First-principles data

- Na3GaS3 (P2_1/c): r²SCAN unit cell volume (Z = 4) 626.9 Å³, volume per atom 22.39 Å³
- HfRu3AlN3 (P-6m2): PET-OMAD-S (machine-learned potential) unit cell volume 184.7 Å³, number of atoms in the cell 16, volume per atom 11.54 Å³
- fcc Ti: PET-OMat-S (machine-learned potential) volume of the unit cell 68.92 Å³, number of atoms in the cell 4, volume per atom 17.23 Å³
- Ca2BeP2 (Pmmn): r²SCAN volume of the conventional unit cell (Z = 2) 204.8 Å³, volume per atom 20.48 Å³